DFT results

Calculations on O-site F in ZnInGaO₄ (space group #63) (site 8f at 0 0.24 0.51, in the growth that favours it most) with r2SCAN with HSE06 band edges yield a defect formation energy at mid-gap of -0.87 eV.

Calculations on a Sn-on-Hg antisite in wurtzite-stannite Ag₂HgSnSe₄ (in the growth that favours it most) with r2SCAN+rVV10 with HSE06 band edges (remark: further charges may be stable) yield a defect formation energy at mid-gap of 0.55 eV.

Calculations on In-site Zn in LiMg₂InSe₄ (space group #31) (in the growth that favours it most) with r2SCAN+rVV10 with HSE06 band edges (remark: further charges may be stable) yield a defect formation energy at mid-gap of 0.46 eV.

Calculations on O on P's site in chalcopyrite ZnSnP2 (space group I-42d) (in the growth that favours it most) with r2SCAN with HSE06 band edges (remark: further charges may be stable) yield a defect formation energy at mid-gap of 2.03 eV.

Calculations on Li-site Mg in Na₂Li(NH₂)₃ (space group #84) (in equilibrium with the phases into which the crystal would decompose) with r2SCAN with HSE06 band edges yield a defect formation energy at mid-gap of -0.71 eV.

Calculations on a Nd vacancy in Na₃NdSc₂Te₆ (space group #12) (in the growth that favours it most) with r2SCAN+rVV10 with HSE06 band edges (remark: further charges may be stable) yield a defect formation energy at mid-gap of 1.17 eV.

Calculations on a B vacancy in cristobalite-type BAsO₄ (in the growth that favours it most) with r2SCAN with HSE06 band edges (remark: further charges may be stable) yield a defect formation energy at mid-gap of 5.45 eV.

With r2SCAN with HSE06 band edges, we obtain for Mg-site Li in ordered Mg₀.₅Hg₀.₂₅Cd₀.₂₅S (space group #121) (in the growth that favours it most) (remark: further charges may be stable) a defect formation energy at mid-gap of 0.40 eV.

With r2SCAN+rVV10 with HSE06 band edges, we obtain for Sr-site Dy in SrMg₂As₂ (space group #164) (in the growth that favours it most) (remark: further charges may be stable) a defect formation energy at mid-gap of 0.07 eV.

Calculations on Si-site P in MgGa₂SiAs₄ (space group #121) (in the growth that favours it most) with r2SCAN with HSE06 band edges yield a defect formation energy at mid-gap of 1.11 eV.

With r2SCAN+rVV10 with HSE06 band edges, we obtain for a Rh self-interstitial in RhSF (space group #156) (in the growth that favours it most) a defect formation energy at mid-gap of 2.02 eV.

Calculations on F vacancy in Ag2ZnAlF7 (space group Imma) (site 4e at 0 0.25 0.86, in the growth that favours it most) with r2SCAN with HSE06 band edges yield a defect formation energy at mid-gap of 1.08 eV.